compound	symmetry	functional	result
VFe6Si5	No. 71	DFT-r2SCAN	volume of the conventional unit cell (Z = 2) 251.0 Å³; volume per atom 10.46 Å³
TiTaC2	No. 10	DFT-PBE	unit cell volume 128.6 Å³; number of atoms in the cell 12
NbSiC2	R3m	rev-vdW-DF2	unit cell volume (hexagonal axes, 12 atoms) 152.6 Å³
Cs3GaWO6	No. 1	DFT-r2SCAN	volume of the conventional unit cell (22 atoms) 533.7 Å³; volume per atom 24.26 Å³